Computed values

Calculations on FeLa2LiO6 [No. 148] (+1.5% uniaxial strain along [0001]) with HLE17 (remark: not the ground state) yield a magnetic moment of 0.30 Bohr magnetons per atom.
With r²SCAN, we obtain for YBa3N3 [No. 147] (remark: the magnetic order is undecided) a magnetic moment of 0.02 Bohr magnetons per atom.
With r²SCAN, we obtain for Al2TiInSb4 [No. 82] a magnetic moment of 0.12 Bohr magnetons per atom.
With r²SCAN, we obtain for LiLaMg2 [P4/nmm] a magnetic moment of 0.00 Bohr magnetons per atom.
Calculations on PuInPb2Br8 [No. 10] with r2SCAN+rVV10 yield a magnetic moment of 0.42 Bohr magnetons per atom.
With r²SCAN, we obtain for Ac2ScN3 [C2/c] a magnetic moment of 0.00 Bohr magnetons per atom.
With r²SCAN, we obtain for Mo3Ti4 [No. 12] a magnetic moment of 0.06 Bohr magnetons per atom.
With r²SCAN, we obtain for PdMn [No. 123] (at 12 GPa) (remark: not the ground state; doubtful: it relaxed to a cell whose proportions differ from the given one's by over 8%) a magnetic moment of 2.27 Bohr magnetons per atom.
Calculations on wadeite-type TiTl2Si3O9 with r²SCAN yield a magnetic moment of 0.00 Bohr magnetons per atom.
With HSE12s, we obtain for VZr2Se6 [P-31m] (remark: doubtful: the run may have ended in a false, metastable or unconverged electronic or spin state) a magnetic moment of 0.18 Bohr magnetons per atom.
With HSE06, we obtain for Sn2Fe2Ag4Se7S [No. 6] (remark: not the ground state) a magnetic moment of 0.50 Bohr magnetons per atom.
With r2SCAN+U, we obtain for PuKO3 [No. 221] a magnetic moment of 0.00 Bohr magnetons per atom.
With PBEsol, we obtain for a (10-11)-oriented PdCo4 surface [No. 166] (8.8 Å film) a magnetic moment of 1.47 Bohr magnetons per atom.
With r²SCAN, we obtain for EuCsP4O12 [No. 14] a magnetic moment of 0.33 Bohr magnetons per atom.
With HSE06, we obtain for Sn3Ba2S8 [No. 12] a magnetic moment of 0.00 Bohr magnetons per atom.
With r²SCAN, we obtain for Cr13V2 [No. 2] a magnetic moment of 0.00 Bohr magnetons per atom.
Calculations on PuPaCd2O8 [No. 65] with r²SCAN yield a magnetic moment of 0.00 Bohr magnetons per atom.
Calculations on NaP [P212121] with r²SCAN yield a magnetic moment of 0.00 Bohr magnetons per atom.
Calculations on CdPbK2Se4 [No. 121] with r2SCAN+rVV10 yield a magnetic moment of 0.00 Bohr magnetons per atom.
With PBEsol, we obtain for Al6Ag2FeMn3 [No. 107] a magnetic moment of 0.54 Bohr magnetons per atom.
With r2SCAN+U, we obtain for ScNiCaO4 [No. 14] a magnetic moment of 0.00 Bohr magnetons per atom.
Calculations on Hf4C3N [No. 166] with r²SCAN yield a magnetic moment of 0.00 Bohr magnetons per atom.
With HISS, we obtain for Cu3Au-type Pt3V (+3% uniaxial strain along [001], other dimensions held) a magnetic moment of 0.30 Bohr magnetons per atom. Measurements on unstrained Pt3V (Cu3Au type, Pm-3m) find a saturation moment per atom of 0.0253 μB (atomically ordered).
Calculations on AuCrS2 [R-3m] (-1% biaxial strain in the (10-10) plane) with WC yield a magnetic moment of 0.00 Bohr magnetons per atom.
With r²SCAN, we obtain for CrVGe2 [No. 65] a magnetic moment of 0.29 Bohr magnetons per atom.
Calculations on Np3CeCa4N8 [No. 166] with r²SCAN yield a magnetic moment of 0.56 Bohr magnetons per atom.
With r²SCAN, we obtain for Hf2Ni9Te [P4/mmm] a magnetic moment of 0.00 Bohr magnetons per atom.
Calculations on Sc2Co9Ga [P4/mmm] with LDA yield a magnetic moment of 0.34 Bohr magnetons per atom.
Calculations on Ce2YN3 [Immm] with r²SCAN yield a magnetic moment of 0.22 Bohr magnetons per atom.
With r²SCAN, we obtain for a (10-11)-oriented SnFe3Ge surface [No. 166] (4.2 Å film) a magnetic moment of 1.60 Bohr magnetons per atom.
Calculations on AlCoMn [No. 129] with HSE06 yield a magnetic moment of 1.89 Bohr magnetons per atom.
With r²SCAN, we obtain for AlRh4Fe2Mg [No. 123] a magnetic moment of 1.13 Bohr magnetons per atom.